Calculated properties

## Ag2TeO2 (Pc)
r²SCAN+rVV10 results
total spin moment: 0.00 μB per formula unit

## calcite-type AlBO3 (R-3c)
GGA-PBEsol results
total spin moment: 0.00 μB per formula unit

## Ni2TeS2 (P-1)
r²SCAN+rVV10 results
total spin moment: 0.06 μB per formula unit

## Ni2Co2SmSb (Cmmm)
r²SCAN results
remark: 4f moments left out
total spin moment: 4.69 μB per formula unit

## GaHg2Te3I (Pmn21)
r²SCAN+rVV10 results
total spin moment: 0.00 μB per formula unit

## NbGaSn2 (I-42d)
r²SCAN+rVV10 results
total spin moment: 0.00 μB per formula unit

## InSc3Na4Si8O24 (P2)
r²SCAN results
total spin moment: 0.00 μB per formula unit

## Pu4SO3F4 (I-42m)
HSE results
remark: another spin order may be lower
total spin moment: 20.00 μB per formula unit

## CsTlCl3 (cesium thallium trichloride) (Fm-3m)
r²SCAN+rVV10 results
total spin moment: 0.00 μB per formula unit

## NiPtCo4Fe4 (Amm2)
PBEsol+SOC results
remark: another spin order may be lower
total spin moment: 17.22 μB per formula unit

## RhNiCr (C2/c)
r²SCAN results
total spin moment: 0.00 μB per formula unit

## EuMnO3 (Pnma)
DFT-LDA results
total spin moment: 3.61 μB per formula unit

## TlNiAlF6 (P312)
optB88-vdW results
total spin moment: 2.00 μB per formula unit

## TcGa14SiN16 (Cm)
r²SCAN results
total spin moment: 0.00 μB per formula unit

## CuNiRh (Imm2)
GGA-PBE results
remark: another spin order may be lower
total spin moment: 1.35 μB per formula unit

## CoNiCu (P4mm)
PBEsol+SOC results
remark: another spin order may be lower
total spin moment: 2.14 μB per formula unit